Simulation summary

## Ge3Si6C [Cm, No. 8], -3% [001] uniaxial strain
MACE-MPA-0 (machine-learned potential) results
lowest zone-center optical phonon frequency (negative if imaginary): 94.99 cm^-1

## C15 TaCo2 [Fd-3m], dilute Pt solute
r2SCAN results
remark: it replaces Ta; with a chemical potential of -0.41 eV for the replaced atom
solution enthalpy referenced to the pure solute element: -1.44 eV